Calculated properties

Formula  Symmetry  Functional  Result
Sc$_3$Si$_2$  P4/mbm  DFT-r2SCAN  volume of the unit cell 193.9 Å³; number of formula units Z 2; volume per atom 19.39 Å³
γ-CuBr  F$\bar{4}$3m  rVV10  volume of the unit cell (Z = 4) 189.1 Å³
AlN  P63/mmc  DFT (LDA)  volume of the unit cell (Z = 2) 33.12 Å³
Cs$_4$SnGeCl$_{12}$  R$\bar{3}$m  PET-OMat-S (machine-learned potential)  volume of the unit cell (hexagonal axes) 1825 Å³; number of formula units Z 3; volume per atom 33.79 Å³
CaAlSiN3  P21  DFT-r2SCAN  volume of the unit cell 140.2 Å³; number of formula units Z 2; volume per atom 11.68 Å³
Sc$_4$CSeS  Imma  PET-MAD-S 1.6 (machine-learned potential)  volume of the unit cell 552.2 Å³; number of formula units Z 4
Na2Ag2Br3I  P4/mmm  r²SCAN+SOC  volume of the unit cell (8 atoms) 212.8 Å³
simple cubic Bi  -  DFT-PBE  volume of the unit cell 35.13 Å³; number of atoms in the cell 1; volume per atom 35.13 Å³